Calculated properties

Formula, Symmetry, Case, Functional, Remark, Result
Li3Ni2O6Ru, "C2/m, monoclinic", -, r²SCAN+U, -, hole eff. mass (b direction) 1.4 m_0; hole mass along the a-axis 1.5 m_0
Ag2NpO10P2, "C2/m, monoclinic", -, DFT-r2SCAN, -, m_e* 8.10 m_0
O5Pr2Ti, "Pnma, orthorhombic", calculated at 300 K, DFT-r2SCAN, -, phononic part of the thermal conductivity for heat flow along the crystallographic a axis 3.7 W/m-K; lattice thermal conductivity along the b axis 7.4 W/m-K; κ_lat (c axis) 3.1 W/m-K
"tetragonal ZnSnP2(101)/tetragonal CuInS2(101), coincidence cell 2", -, -, r²SCAN+rVV10 with dielectric-dependent hybrid r²SCAN band edges, this method missed its lab check, CBO (ZnSnP2 relative to CuInS2) 0.92 eV
Ca2OTe, "P4/nmm, tetragonal", -, DFT-r2SCAN, -, Fröhlich polaron constant α of conduction electrons 1.50; polaronic binding energy of a conduction electron 59 meV; electron-polaron mass m_pol 0.49 m_0; Fröhlich α (holes) 2.53; hole polaron binding energy 102 meV; average LO phonon energy 39 meV
Mg2TaPd9, P4/mmm, -, DFT-r2SCAN, -, ΔE_f -0.51 eV per atom
Cs2CuNbTe4, "Fddd, orthorhombic", -, r²SCAN+rVV10, -, electric field gradient V_zz at Te 12.4 ×10²¹ V/m²; Te-site field-gradient asymmetry parameter 0.42
AlGa2In2Sb5, "Imm2, orthorhombic", -, PET-OMAD-S+D3(BJ) (machine-learned potential), -, θ_D from elastic constants 216.7 K